r2SCAN+rVV10 predicts that C6H6Au2N4Sn [C2/c] has a unit cell volume of 1152 Å³ and a number of formula units Z of 4. r²SCAN gives Ca3ScTi2O9 [P-3m1] a unit cell volume of 181.6 Å³ and a number of atoms in the cell of 15. GGA-PBE gives KMg2Hg2 [I4/mmm] a unit cell volume of 291.8 Å³, a number of atoms in the cell of 10 and a volume per atom of 29.18 Å³. r²SCAN gives double perovskite Ba2ScSbO6 a unit cell volume (Z = 4) of 555.6 Å³ and a volume per atom of 13.89 Å³. MS1 gives Li3NbO4 [I-42m] a unit cell volume of 179.9 Å³ and a number of formula units Z of 2. r2SCAN+D4 gives MgZnIn4O8 [F-43m] a unit cell volume of 708.1 Å³ and a number of atoms in the cell of 56. GGA-PBEsol gives SnSe [P6_3mc] a unit cell volume (Z = 2) of 131.6 Å³. GGA-PBEsol predicts that Ag2In3Al3 [R32] has a unit cell volume (hexagonal axes) of 475.4 Å³ and a number of formula units Z of 3. r²SCAN predicts that Hf11Sn2N10 [P-6m2] has a unit cell volume (23 atoms) of 301.1 Å³. r²SCAN gives B6NP3Sb2 [P3m1] a unit cell volume (12 atoms) of 154.8 Å³. r²SCAN predicts that YMgSn2 [I-42m] has a unit cell volume (32 atoms) of 800.0 Å³ and a volume per atom of 25.00 Å³. r²SCAN predicts that VWN2 [Pmm2] has a unit cell volume (Z = 1) of 37.59 Å³. GGA-PBEsol gives Ga3Al2As5 [R3m] a unit cell volume (hexagonal axes) of 682.2 Å³ and a number of formula units Z of 3. BEEF-vdW predicts that Ba2TiFeO6 [Fm-3m] has a unit cell volume (40 atoms) of 518.7 Å³. MS0 gives CsRbNiC2 [P-6m2] a unit cell volume (Z = 1) of 131.0 Å³. GGA-PBE gives Sr2ZrPbO6 [P4/mmm] a unit cell volume (Z = 1) of 153.1 Å³.